DFT results

We ran r2SCAN+rVV10 on Sc8Fe2InGa5 in I4/mmm and found that its formation energy is -0.49 eV atom⁻¹.

When C$_{11}$H$_{10}$O$_{2}$ in P-1 is calculated with r2SCAN+rVV10, the formation energy is -0.20 eV atom⁻¹.

When diyttrium carbide electride in R-3m is calculated with HSE06 hybrid DFT, the formation energy is -0.37 eV atom⁻¹.

We ran r2SCAN meta-GGA on NbGe$_{5}$ in P1 and found that its formation energy is 0.16 eV atom⁻¹.